[MACE-MPA-0 (machine-learned potential)] Cu2Si (R-3m, rhombohedral): lowest ω_opt(Γ) (< 0 if imaginary) = 40.89 cm-1
[r2SCAN + spin-orbit coupling] FePt2Zn (I4/mmm): orbital moment of Zn for c-axis magnetisation = -0.002 Bohr magnetons, orbital magnetic moment of zinc with spins along the a axis = 0.000 Bohr magnetons
[r2SCAN+U] Na2TlMnF8 (C2/m, monoclinic): hole effective mass along the c axis = 2.7 m0
[r2SCAN+rVV10] P2_1/c Ba3As14(010) on an I-42d AgInS2(110) substrate: work per unit area to separate the interface into two free surfaces = 0.578 J/m², shortest interatomic distance across the interface = 2.66 Å, interfacial dipole = -0.475 eV
[PBEsol] Sn3AsO4F3 (R3, rhombohedral): formation enthalpy = -1.7 eV per atom
[r2SCAN+rVV10] CsRbPbBr4 (I4mm): electron density-of-states effective mass = 0.89 m0, conduction band effective density of states N_c at room temperature = 2.1e+19 cm⁻³, splitting between the lowest and second-lowest conduction bands = 0.00 eV, valence-band hole effective mass = 0.33 m0, m_dh* = 0.99 m0, N_v at room temperature = 2.5e+19 cm⁻³
[PBEsol] ordered Cd0.75Hg0.25F2 (Pm, monoclinic): average volume per atom = 12 Å³ per atom
[HSE06] double perovskite Ca2CoTeO6(0 1 0), t_film = 8.4 Å: calculated bandgap energy = 1.6 eV
[r2SCAN+rVV10] P6_3/mmc Ho(10-10) on a C2/c GdNbO4(010) substrate: shortest interatomic distance across the interface = 2.11 Å, interfacial dipole = -0.16 eV
[r2SCAN with HSE06 band edges] 2H-YCuO2 (P6_3/mmc, hexagonal), vacant copper site (VCu) (remark: further charges may be stable): unpaired-spin count for q = 0 = 1, unpaired-spin count for q = -1 = 0.00
[r2SCAN] LaMgIr2Ge2 (P-3m1, trigonal), recoil-free γ-ray resonance absorption by iridium-193: isomer shift at Ir nuclei with respect to a metallic Ir absorber = 0.64 mm/s
[DD-RSH-CAM] ordered AgGaTe1.5Se0.5 (C2, monoclinic), iron incorporated on the gallium sublattice (FeGa): ε(0/−) − E_v = 0.18 eV, E_c − ε(0/−) = 1.39 eV
[r2SCAN] In2W3O12 (Pbcn), (100) surface: surface ionization energy = 8.3 eV
[MACE-MPA-0 (machine-learned potential)] ordered LuTa0.5Nb0.5N2O (Pm, monoclinic): average volume per atom = 13 Å³ per atom
[MACE-MPA-0 (machine-learned potential)] Mg2Ta2O7 (Fd-3m): lowest ω_opt(Γ) (< 0 if imaginary) = -119.5 cm-1
[r2SCAN] ordered ZrSb0.5P0.5(0001) (P6_3/mmc, hexagonal), half a plane of Sb termination above Zr: work function Φ = 5.2 eV
[r2SCAN] LiScPdSn (F-43m, cubic): bandgap pressure coefficient α_P = 16.7 meV/GPa, calculated change in band gap per unit volumetric strain = -1.66 eV, calculated dE_g^dir/d ln V = -1.64 eV, bulk modulus (K) = 99.5 GPa
[r2SCAN + spin-orbit coupling] Bi4VTe7 (P-3m1, trigonal): orbital moment of V for c-axis magnetisation = -0.008 Bohr magnetons
[r2SCAN] Ba8MgAu2 (C2/m, monoclinic): average volume per atom = 47 Å³ per atom
[r2SCAN + spin-orbit coupling] DyAsS (Pnma, orthorhombic), mobile electrons (remark: The undoped crystal's own electrons and holes change the coefficient by 10 μV/K or more up to 10¹⁹ per cm³ at 300 K, up to 10²⁰ at 600 K and up to 10²⁰ at 900 K, and the second set's often at heavier doping and lower temperature too. Those values hang on the gap, and on giving electrons and holes the same relaxation time. r2SCAN usually makes a gap too narrow. In the DFT code and without spin-orbit coupling, HSE06 gives these bands a gap of 0.03 eV): maximum PF/τ at room temperature = 45 ×10¹⁰ W/(m K² s), maximum PF/τ at 600 K = 75 ×10¹⁰ W/(m K² s), maximum PF/τ at 900 K = 100 ×10¹⁰ W/(m K² s)
[HSE06 + spin-orbit coupling] Sr2SnSe3 (Immm, orthorhombic), hole carriers: thermopower at 600 K for a doping level of 1e+18 cm⁻³ = 679 μV K⁻¹, thermopower at 600 K for a doping level of 1e+19 cm⁻³ = 480 μV K⁻¹, thermopower at 600 K for a doping level of 1e+20 cm⁻³ = 282 μV K⁻¹, thermopower at 600 K for a doping level of 1e+21 cm⁻³ = 80 μV K⁻¹
[r2SCAN] Ba2CuGaS4 (P2_1/m, monoclinic): average QTAIM charge of Ba = 1.49 e, average QTAIM charge of Cu = 0.51 e, average QTAIM charge of Ga = 1.25 e, average QTAIM charge of S = -1.19 e
[PBEsol] icosahedral boron arsenide (B6As): average volume per atom = 9 Å³ per atom
[Boltzmann equation in r2SCAN+rVV10] ErSiO (R-3m, rhombohedral): wave-like tunneling fraction of the lattice thermal conductivity at room temperature from the Boltzmann transport equation with r2SCAN = 0.58 %, κ_L,max/κ_L,min at room temperature (r2SCAN, BTE) = 2.34, lattice thermal conductivity along the least conductive direction at room temperature (BTE, r2SCAN) = 8.15 W/(m·K), mean relative phonon linewidth at room temperature (BTE, r2SCAN) = 0.98 %, average lattice thermal conductivity at room temperature (r2SCAN+rVV10) = 15.42 W/(m·K)